- LuIrAl (P-62m): SevenNet-l3i5 (machine-learned potential) (remark: doubtful: it relaxed to a cell whose proportions differ from the given one's by over 8%) lowest optical phonon at the zone centre (negative if imaginary) 61.57 cm⁻¹
- Bi₂AlSbTe₆ (Pm): r2SCAN+rVV10 (remark: doubtful: the gap is so narrow that the bands may be inverted) mean electron mass 0.24 electron masses
- PbGe2Si5 (I-42m): vdW-DF-C09 (remark: without LO-TO splitting) top optical phonon 484 cm⁻¹
- orthorhombic SrCO₃(001)/hexagonal MoTe₂(0001): r2SCAN+rVV10 with HSE06 band edges valence offset (film less substrate) -1.46 eV, conduction offset (film less substrate) 3.73 eV
- MgSO₃·5H₂O (P1): r2SCAN+rVV10 computed band gap 5.15 eV
- AgCuCdSiTe₄ (I4̄): r2SCAN+rVV10 field gradient Vzz (Ag) 0.13 ×10²¹ V/m², field gradient's asymmetry (Ag) 0.00, field gradient Vzz (Cu) -1.10 ×10²¹ V/m², field gradient's asymmetry (Cu) 0.00, quadrupole coupling size (Cu) 5.86 MHz, highest NQR line (Cu) 2.93 MHz
- SrTaSbO₆ (P3̄1c), electrons as charge carriers: r2SCAN + spin-orbit coupling Seebeck coefficient at 300 K (doping 1e+18 per cm³) -578 μV/K, Seebeck coefficient at 300 K (doping 1e+19 per cm³) -380 μV/K, Seebeck coefficient at 300 K (doping 1e+20 per cm³) -182 μV/K, Seebeck coefficient at 300 K (doping 1e+21 per cm³) -30 μV/K
- Be₂Sn₂As₃P (C2): r2SCANh computed band gap 1.46 eV
- intermetallic Sc₄TiVNi₆ (C2/m), under 10 GPa pressure: GGA-PBEsol lowest optical phonon at the zone centre (negative if imaginary) 37.26 cm⁻¹
- PrNdCu2O2S2 (P4mm): HSE (remark: 4f levels left out) computed band gap 2.88 eV
- Pb₃GeO₅ (P2₁): r²SCAN energy of formation -1.47 eV per atom
- Sb2S3 (P21/c), electrons: r2SCAN + spin-orbit coupling Seebeck coefficient at 300 K (doping 1e+18 per cm³) -505 μV/K, Seebeck coefficient at 300 K (doping 1e+19 per cm³) -311 μV/K, Seebeck coefficient at 300 K (doping 1e+20 per cm³) -146 μV/K, Seebeck coefficient at 300 K (doping 1e+21 per cm³) -57 μV/K